film of orthorhombic LaScO3(100) on fcc Al(110) / r²SCAN+rVV10 (remark: this method missed its lab check) / film material's bulk static relative permittivity normal to the interface: 28.2 / ion-clamped dielectric constant of the film's bulk crystal perpendicular to the film plane: 4.65
Pnma LaScO3(100) on Fm-3m Pd(110) / r²SCAN+rVV10 (remark: this method missed its lab check) / film material's bulk static relative permittivity normal to the interface: 28.2 / ion-clamped dielectric constant of the film's bulk crystal perpendicular to the film plane: 4.65
R-3c Ga2O3(0001) on Im-3m Mo(111) / r²SCAN+rVV10 (remark: this method missed its lab check) / film material's bulk static relative permittivity normal to the interface: 17.9 / ion-clamped dielectric constant of the film's bulk crystal perpendicular to the film plane: 3.95